tetragonal In2AgPSe2 in I-4m2, tetragonal, temp. 300 K by r2SCAN+rVV10 => lattice thermal conductivity along the a axis within a single 100 nm grain 1.4 W m⁻¹ K⁻¹, κL along b in a single 100 nm grain 1.4 W m⁻¹ K⁻¹, κL ∥ c (within one 100 nm grain) 0.45 W m⁻¹ K⁻¹
BaNb8O14 in Pbam, at 300 K by r2SCAN => lattice thermal conductivity along the a axis within a single 100 nm grain 2.9 W m⁻¹ K⁻¹, κL along b in a single 100 nm grain 3.8 W m⁻¹ K⁻¹, κL ∥ c (within one 100 nm grain) 4.8 W m⁻¹ K⁻¹
InS in R3m, at 600 K by r2SCAN+rVV10 => lattice thermal conductivity along the a axis within a single 100 nm grain 4.5 W m⁻¹ K⁻¹, κL along b in a single 100 nm grain 4.5 W m⁻¹ K⁻¹, κL ∥ c (within one 100 nm grain) 0.59 W m⁻¹ K⁻¹
monoclinic Ca4TbO10B3 in Cm, monoclinic, temp. 300 K by r2SCAN => lattice thermal conductivity along the a axis within a single 100 nm grain 1.3 W m⁻¹ K⁻¹, κL along b in a single 100 nm grain 1.2 W m⁻¹ K⁻¹
orthorhombic MgMn2O4 (magnesium manganese oxide) in Imma, orthorhombic, temp. 300 K by r2SCAN+U => lattice thermal conductivity along the a axis within a single 100 nm grain 12 W m⁻¹ K⁻¹, κL along b in a single 100 nm grain 9.5 W m⁻¹ K⁻¹, κL ∥ c (within one 100 nm grain) 9.1 W m⁻¹ K⁻¹
orthorhombic Mg2NiO4 (magnesium nickel oxide) in Imma, orthorhombic, temp. 600 K by r2SCAN+U => lattice thermal conductivity along the a axis within a single 100 nm grain 12 W m⁻¹ K⁻¹, κL along b in a single 100 nm grain 8.5 W m⁻¹ K⁻¹, κL ∥ c (within one 100 nm grain) 8.0 W m⁻¹ K⁻¹
CoGeTeO6 in P-31c, at 600 K by r2SCAN+U => lattice thermal conductivity along the a axis within a single 100 nm grain 5.1 W m⁻¹ K⁻¹, κL along b in a single 100 nm grain 5.1 W m⁻¹ K⁻¹, κL ∥ c (within one 100 nm grain) 3.3 W m⁻¹ K⁻¹
MnCrO3 in P-1, at 600 K by r2SCAN+U => lattice thermal conductivity along the a axis within a single 100 nm grain 7.5 W m⁻¹ K⁻¹, κL along b in a single 100 nm grain 7.2 W m⁻¹ K⁻¹, κL ∥ c (within one 100 nm grain) 8.4 W m⁻¹ K⁻¹
BaSrMgAsP in Cmc21, at 300 K by r2SCAN+rVV10 => lattice thermal conductivity along the a axis within a single 100 nm grain 2.9 W m⁻¹ K⁻¹, κL along b in a single 100 nm grain 1.2 W m⁻¹ K⁻¹, κL ∥ c (within one 100 nm grain) 1.7 W m⁻¹ K⁻¹
tetragonal RbMg4Sb3 (rubidium magnesium antimonide) in P4/mmm, tetragonal, temp. 300 K by r2SCAN+rVV10 => lattice thermal conductivity along the a axis within a single 100 nm grain 2.0 W m⁻¹ K⁻¹, κL along b in a single 100 nm grain 2.0 W m⁻¹ K⁻¹, κL ∥ c (within one 100 nm grain) 0.39 W m⁻¹ K⁻¹
monoclinic CuScSe2 (copper scandium selenide) in C2/m, monoclinic, temp. 300 K by r2SCAN => lattice thermal conductivity along the a axis within a single 100 nm grain 1.6 W m⁻¹ K⁻¹, κL along b in a single 100 nm grain 2.6 W m⁻¹ K⁻¹, κL ∥ c (within one 100 nm grain) 1.8 W m⁻¹ K⁻¹
monoclinic Na2AgF4 (sodium silver fluoride) in P2_1/c, monoclinic, temp. 300 K by r2SCAN => lattice thermal conductivity along the a axis within a single 100 nm grain 2.5 W m⁻¹ K⁻¹, κL along b in a single 100 nm grain 1.6 W m⁻¹ K⁻¹, κL ∥ c (within one 100 nm grain) 2.1 W m⁻¹ K⁻¹
monoclinic PbO2 (lead oxide) in C2/m, monoclinic, temp. 600 K by r2SCAN => lattice thermal conductivity along the a axis within a single 100 nm grain 2.4 W m⁻¹ K⁻¹, κL along b in a single 100 nm grain 5.1 W m⁻¹ K⁻¹, κL ∥ c (within one 100 nm grain) 2.0 W m⁻¹ K⁻¹
BaEr2NiO5 in Immm, at 300 K by r2SCAN+U => lattice thermal conductivity along the a axis within a single 100 nm grain 3.3 W m⁻¹ K⁻¹, κL along b in a single 100 nm grain 3.0 W m⁻¹ K⁻¹, κL ∥ c (within one 100 nm grain) 2.2 W m⁻¹ K⁻¹
monoclinic CaGeP2O8 in C2/c, monoclinic, temp. 600 K by r2SCAN => lattice thermal conductivity along the a axis within a single 100 nm grain 1.6 W m⁻¹ K⁻¹, κL along b in a single 100 nm grain 2.9 W m⁻¹ K⁻¹, κL ∥ c (within one 100 nm grain) 2.0 W m⁻¹ K⁻¹
tetragonal Cu2InGaSe4 (copper indium gallium selenide) in I-4, tetragonal, temp. 300 K by r2SCAN => lattice thermal conductivity along the a axis within a single 100 nm grain 2.6 W m⁻¹ K⁻¹, κL along b in a single 100 nm grain 2.6 W m⁻¹ K⁻¹, κL ∥ c (within one 100 nm grain) 2.5 W m⁻¹ K⁻¹
tetragonal Ga3CuAs2Se2 in P-4m2, tetragonal, temp. 300 K by r2SCAN => lattice thermal conductivity along the a axis within a single 100 nm grain 6.0 W m⁻¹ K⁻¹, κL along b in a single 100 nm grain 6.0 W m⁻¹ K⁻¹, κL ∥ c (within one 100 nm grain) 2.8 W m⁻¹ K⁻¹
tetragonal RbLiZn2O3 (rubidium lithium zinc oxide) in P4_2/mnm, tetragonal, temp. 300 K by r2SCAN => lattice thermal conductivity along the a axis within a single 100 nm grain 1.8 W m⁻¹ K⁻¹, κL along b in a single 100 nm grain 1.8 W m⁻¹ K⁻¹, κL ∥ c (within one 100 nm grain) 4.7 W m⁻¹ K⁻¹
rhombohedral CsLuSe2 (cesium lutetium selenide) in R-3m, rhombohedral, temp. 300 K by r2SCAN+rVV10 => lattice thermal conductivity along the a axis within a single 100 nm grain 2.4 W m⁻¹ K⁻¹, κL along b in a single 100 nm grain 2.4 W m⁻¹ K⁻¹, κL ∥ c (within one 100 nm grain) 1.7 W m⁻¹ K⁻¹
monoclinic Ca2Si5N8 in Cc, monoclinic, temp. 600 K by r2SCAN => lattice thermal conductivity along the a axis within a single 100 nm grain 3.3 W m⁻¹ K⁻¹, κL along b in a single 100 nm grain 2.6 W m⁻¹ K⁻¹, κL ∥ c (within one 100 nm grain) 3.4 W m⁻¹ K⁻¹
monoclinic TmSeO3F in P2_1/c, monoclinic, temp. 300 K by r2SCAN => lattice thermal conductivity along the a axis within a single 100 nm grain 2.5 W m⁻¹ K⁻¹, κL along b in a single 100 nm grain 2.0 W m⁻¹ K⁻¹, κL ∥ c (within one 100 nm grain) 2.0 W m⁻¹ K⁻¹
BiAlO3 in Pcca, at 600 K by r2SCAN => lattice thermal conductivity along the a axis within a single 100 nm grain 2.9 W m⁻¹ K⁻¹, κL along b in a single 100 nm grain 2.1 W m⁻¹ K⁻¹, κL ∥ c (within one 100 nm grain) 1.3 W m⁻¹ K⁻¹
tetragonal Ba4Zr3O10 (barium zirconium oxide) in I4/mmm, tetragonal, temp. 300 K by r2SCAN => lattice thermal conductivity along the a axis within a single 100 nm grain 3.2 W m⁻¹ K⁻¹, κL along b in a single 100 nm grain 3.2 W m⁻¹ K⁻¹, κL ∥ c (within one 100 nm grain) 1.5 W m⁻¹ K⁻¹
monoclinic ordered Sn0.25Ge0.75S in Pm, monoclinic, temp. 600 K by r2SCAN+rVV10 => lattice thermal conductivity along the a axis within a single 100 nm grain 1.0 W m⁻¹ K⁻¹, κL along b in a single 100 nm grain 2.9 W m⁻¹ K⁻¹, κL ∥ c (within one 100 nm grain) 0.57 W m⁻¹ K⁻¹